| Formula | Symmetry | Functional | Result |
|---|---|---|---|
| ErNiSi2 | Cmcm | r²SCAN | V<sub>zz</sub>(Ni) 0.34 ×10²¹ V/m²; EFG asymmetry parameter η at the Ni site 0.82; magnitude of the Ni quadrupole coupling constant 1.35 MHz; highest zero-field quadrupole resonance frequency of the Ni nuclei 0.746 MHz |
| MgPd<sub>3</sub>H | Pm-3m, No. 221 | r²SCAN | V<sub>zz</sub>(Mg) 0.00 ×10²¹ V/m²; V<sub>zz</sub>(Pd) -3.52 ×10²¹ V/m²; EFG asymmetry parameter η at the Pd site 0.00; magnitude of the Pd quadrupole coupling constant 56.1 MHz; highest zero-field quadrupole resonance frequency of the Pd nuclei 16.8 MHz; V<sub>zz</sub>(H) 0.00 ×10²¹ V/m² |
| Ba<sub>3</sub>Ca<sub>4</sub>Au<sub>4</sub> | Immm, No. 71 | r²SCAN | V<sub>zz</sub>(Ca) 0.64 ×10²¹ V/m²; EFG asymmetry parameter η at the Ca site 0.79; magnitude of the Ca quadrupole coupling constant 0.629 MHz; highest zero-field quadrupole resonance frequency of the Ca nuclei 0.126 MHz |
| NbWMo2 | P4/mmm | r²SCAN | V<sub>zz</sub>(Mo) 0.34 ×10²¹ V/m²; EFG asymmetry parameter η at the Mo site 0.00; magnitude of the Mo quadrupole coupling constant 0.182 MHz; highest zero-field quadrupole resonance frequency of the Mo nuclei 0.055 MHz |